DFT results

beta-nickel(II) pyrophosphate
functional: r2SCAN+U
CBM effective mass: 6.10 m₀

monoclinic ordered Sr0.5Ca0.5AgO2 (space group C2/c, monoclinic)
functional: PBEsol+D3(BJ)
CBM effective mass: 0.45 m₀

monoclinic Au2 Ge1 S2 Se2 Sr1 (space group C2, monoclinic)
functional: r2SCAN+rVV10
CBM effective mass: 0.31 m₀

rhombohedral ordered In0.2Al0.8P0.6Sb0.4 (space group R3m, rhombohedral)
functional: WC
CBM effective mass: 0.37 m₀

CaMn2Cm2Ti2O12 (space group P1)
functional: r2SCAN+U
CBM effective mass: 1.10 m₀

monoclinic Br8 Cd3 Cu1 (space group C2/m, monoclinic)
functional: r2SCAN+rVV10
CBM effective mass: 47.00 m₀

orthorhombic Ag1 Sc1 Sr1 Te3 (space group Pnma, orthorhombic)
functional: r2SCAN+rVV10
CBM effective mass: 0.84 m₀

orthorhombic Cs1 Eu1 O3 Zn1 (space group Cmcm, orthorhombic)
functional: r2SCAN meta-GGA
CBM effective mass: 10.00 m₀

orthorhombic Cl1 F8 Nb1 (space group Pcca, orthorhombic)
functional: r2SCAN+rVV10
CBM effective mass: 7.50 m₀

orthorhombic K1 La1 O6 Sn2 (space group Imm2, orthorhombic)
functional: BEEF-vdW
CBM effective mass: 0.41 m₀

monoclinic Cd1 Cu2 S2 Si1 Te2 (space group C2, monoclinic)
functional: BEEF-vdW
CBM effective mass: 0.11 m₀

Ca3CdNb2O9 (space group P-3m1)
functional: DFT (PBEsol)
CBM effective mass: 0.73 m₀